Computed values

I₅PdRb₂ [C2/m, No. 12] by r2SCAN+rVV10 → unit cell volume (Z = 4) 1318 Å³
Nb₄Se₈Ti [P6₃/mmc, No. 194] by r2SCAN+rVV10 → unit cell volume (26 atoms) 534.8 Å³, volume per atom 20.57 Å³
As₅GeLi₁₁ [Cm, No. 8] by DFT (r2SCAN) → unit cell volume 560.7 Å³, number of formula units Z 2
ZrCoP [F-43m] by DFT (PBE) → cell volume 185.1 Å³, number of formula units Z 4
Cs₂LiO₄V [Cmc2₁, No. 36] by PBE+U → cell volume 638.7 Å³, number of formula units Z 4, volume per atom 19.96 Å³
C₃NbZr₂ [P6₃/mmc, No. 194] by DFT (PBEsol) → unit-cell volume (Z = 2) 145.0 Å³
zircon-type lanthanum orthovanadate by r2SCAN+D3(BJ) → unit cell volume 361.7 Å³, number of atoms in the cell 24
AuBiIn₂Se₂ [I-4m2, No. 119] by r2SCAN+SOC → unit cell volume 372.4 Å³, number of atoms in the cell 12
FeMn₂Si [Pmmm, No. 47] by DFT (PBEsol) (remark: doubtful) → unit cell volume (Z = 1) 42.49 Å³
AlBi₂O₆Ru [R-3, No. 148] by SevenNet-l3i5 (machine-learned potential) → unit cell volume (hexagonal axes) 356.4 Å³, number of atoms in the cell 30
Ge₂Ni₂U [I4/mmm, No. 139] by DFT (r2SCAN) → unit cell volume (Z = 2) 161.4 Å³, volume per atom 16.14 Å³
Ge₂Os₂Th [I4/mmm, No. 139] by DFT (r2SCAN) → unit cell volume 183.9 Å³, number of atoms in the cell 10
zinc selenogallate (ZnGa₂Se₄) [P-42m, No. 111] by hybrid DFT (HSE06) → cell volume 169.8 Å³, number of formula units Z 1, volume per atom 24.26 Å³
CaCs₂F₄ [I4/mmm, No. 139] by DFT (r2SCAN) → unit cell volume (14 atoms) 299.9 Å³
La4Te3SeCl4 [Fmm2] by r2SCAN+D3(BJ) → volume of the conventional unit cell (Z = 4) 1725 Å³
AlHf₄N₃ [P6₃/mmc, No. 194] by DFT (r2SCAN) → unit-cell volume (16 atoms) 217.8 Å³
LaMgAs [P63/mmc] by DFT (PBE) → volume of the unit cell 149.4 Å³, number of atoms in the cell 6
cupric sulfide (CuS) [R-3m, No. 166] by DFT (r2SCAN) → volume of the conventional unit cell (hexagonal axes) 209.8 Å³, number of atoms in the cell 12
BaAg2S2 [R-3m] by r2SCAN+rVV10 → conventional cell volume (hexagonal axes, Z = 3) 372.3 Å³
GeN₄Si₂ [I-42d, No. 122] by GFN1-xTB (tight binding) → volume of the unit cell 305.4 Å³, number of atoms in the cell 28
Hf2ZrSe4Te2 [P-3m1] by rev-vdW-DF2 → cell volume V (Z = 1) 239.9 Å³, volume per atom 26.66 Å³
antifluorite Be2B [Fm-3m] by PET-OMat-S (machine-learned potential) → unit cell volume (12 atoms) 96.12 Å³
Hf2MoAg [Fm-3m] by DFT (r2SCAN) → unit cell volume (16 atoms) 296.6 Å³
In₃LaN₆Sc₂ [P3m1, No. 156] by hybrid DFT (HSE06) → conventional cell volume 155.7 Å³, number of formula units Z 1
CuLiMgTe₂ [P3m1, No. 156] by DFT (PBE) → conventional cell volume (5 atoms) 114.9 Å³
As₄BaGe₂Rh₂ [P2₁/c, No. 14] by DFT (r2SCAN) → unit-cell volume 376.7 Å³, number of atoms in the cell 18
SeTeZn₂ [P3m1, No. 156] by MACE-MPA-0+D3(BJ) (machine-learned potential) → cell volume V 102.3 Å³, number of formula units Z 1, volume per atom 25.58 Å³
monoclinic tungstic oxide [P2₁/c, No. 14] by DFT (PBE) → cell volume V (Z = 8) 458.6 Å³, volume per atom 14.33 Å³
Zr2Pb2C [P-3m1] by DFT (r2SCAN) → unit cell volume (5 atoms) 113.4 Å³
O₆Si₂Zr [C222, No. 21] by PW91 → cell volume V (Z = 2) 315.1 Å³
As₄GaIn₃ [P3m1, No. 156] by PET-OMAD-S+D3(BJ) (machine-learned potential) → unit cell volume 208.3 Å³, number of formula units Z 1
LaYBi [P4/nmm] by r2SCAN+D3(BJ)+SOC → cell volume V 192.7 Å³, number of atoms in the cell 6, volume per atom 32.11 Å³